NdCu4P2 in Pnnm by DFT (r2SCAN) → unscreened plasma energy of free electrons 2.28 eV, lowest plasmon 16.60 eV, sunlight absorbed by an opaque piece 49 %, daylight through a 10 nm film 26 %, width of hyperbolic range 0.00 eV, mean interband ε2 from 800 to 2500 nm 29
wolframite-type GaTaO4 in P2/c, No. 13, Si_Ga by r2SCAN with HSE06 band edges → zero phonon line (hole capture at charge 0) 4.49 eV, relaxation energy (hole capture at charge 0) 1.11 eV, mean phonon energy (hole capture at charge 0) 67 meV, lower bound on the Huang Rhys factor (hole capture at charge 0) 16.7, classical barrier to nonradiative capture (hole capture at charge 0) 2.56 eV, emission peak if radiative (hole capture at charge 0) 3.38 eV
Sc3GaC in Pm-3m, No. 221 by DFT (r2SCAN) → field gradient Vzz (Sc) -11.1 ×10²¹ V/m², field gradient's asymmetry (Sc) 0.00, quadrupole coupling size (Sc) 59.1 MHz, highest NQR line (Sc) 12.7 MHz, field gradient Vzz (Ga) 0.00 ×10²¹ V/m², field gradient Vzz (C) 0.00 ×10²¹ V/m²
La2NiZn in R3m, No. 160 by AM05 → volume 24 Å³ per atom
CsCrSe3 in P-1, No. 2 by r2SCAN+rVV10 → energy above hull 92 meV/atom, cohesive energy 3.39 eV/atom, density 4.65 g/cm³
AgZnPO4 in P21/c, at 300 K by DFT (r2SCAN) → frequency below which heat is carried (50%) 34 cm-1, frequency below which heat is carried (90%) 147 cm-1
SnO2-HfO2-Al2O3-In2O3 glass (molar ratio 69.2:20.9:5.5:4.4) by r2SCAN+rVV10 (remark: a learned potential made the glass) → density 6.950 g/cm³, Young's modulus 137.339 GPa, mean coordination of the cations 5.892, mean bond length 2.066 Å, formation energy -2.259 eV/atom
CuIrO4 in Cmmm, No. 65 by DFT (r2SCAN) → elastic constant (C11) 427 GPa, elastic constant (C12) 67.5 GPa, elastic constant (C13) 118 GPa, elastic constant (C22) 323 GPa, elastic constant (C23) 182 GPa, elastic constant (C33) 439 GPa
Cs2K2Cd4AsP3 in Cm by r2SCAN+D3(BJ)-ATM → mean electron effective mass 0.07 electron masses
MgPtGa6 in C2/m by DFT (r2SCAN) → absorption of a small sphere in water (400 to 700 nm) 9.7 μm²/μm³, absorption of a small sphere in water (700 to 1350 nm) 2.8 μm²/μm³
CaZrV2O7 in C2, No. 5 by r2SCAN+U → mean Bader charge (Ca) 1.61 e, mean Bader charge (Zr) 2.70 e, mean Bader charge (V) 2.16 e, mean Bader charge (O) -1.23 e
Pt7Al2Sn in I4/mmm, No. 139 by DFT (r2SCAN) → interband ε2 (3 eV) 13, interband ε2 (5 eV) 5.9
CsSb2S4 in P-1, No. 2, holes by r2SCAN+SOC → Seebeck coefficient at 300 K (doping 1e+18 per cm³) 546 μV/K, Seebeck coefficient at 300 K (doping 1e+19 per cm³) 349 μV/K, Seebeck coefficient at 300 K (doping 1e+20 per cm³) 163 μV/K, Seebeck coefficient at 300 K (doping 1e+21 per cm³) 46 μV/K
Ag2Ga4Al in R-3m by DFT (r2SCAN) → resistivity times mean free path along worst axis 17.9 ×10⁻¹⁶ Ω m²
CdGeO3 in C2/c, No. 15 by hybrid DFT (HSE06) → computed least direct gap 3.43 eV, computed band gap with spin-orbit coupling 3.26 eV
Ga2Al3As3Sb2 in Imm2, No. 44, +3% biaxial strain in the (001) plane, other dimensions held by hybrid DFT (HSE06) → lowest optical phonon at the zone centre (negative if imaginary) 57.85 cm⁻¹
CsBiUO6 in Imma, No. 74 by DFT (r2SCAN) → hole mass (along b) 1.1 m_e, hole mass (along a) 1.7 m_e, hole mass (along c) 2.3 m_e
KNbTe2 in P-6m2 by DFT (r2SCAN) → density 5.654 g/cm³, mean distance to the nearest neighbour 2.989 Å, lattice constant a 3.877 Å, lattice constant c 8.738 Å, mean distance from the K site to its 6 nearest neighbours 3.453 Å
KHgAsCl6 in P312, No. 149 by r2SCAN+rVV10 → computed least direct gap with spin-orbit coupling 3.32 eV
Ca2Sc2O5 in P2_1/m, No. 11 by DFT (r2SCAN) → formation energy -3.5 eV per atom
MnTiO3 in P-1, No. 2 by r2SCAN+U → electron density of states mass 7.8 m_e, effective density of conduction states at 300 K 5.4e+20 per cm³, distance to the next conduction band of its spin 0.00 eV, hole mass 4.4 m_e, hole density of states mass 7.9 m_e, effective density of valence states at 300 K 5.5e+20 per cm³
Zr2MnIr in P4/mmm, No. 123 by DFT (r2SCAN) → width of hyperbolic range 0.00 eV, mean interband ε2 from 800 to 2500 nm 32
C15H10BrFO3S in P-1, No. 2 by r2SCAN+rVV10 → energy above hull 278 meV/atom, cohesive energy 5.14 eV/atom, density 1.88 g/cm³
C7H10BrNO4S in P-1, No. 2 by r2SCAN+SOC → valence spin splitting 0.00 meV, valence spin splitting coefficient α 0.00 eV Å, conduction spin splitting 0.00 meV, conduction spin splitting coefficient α 0.00 eV Å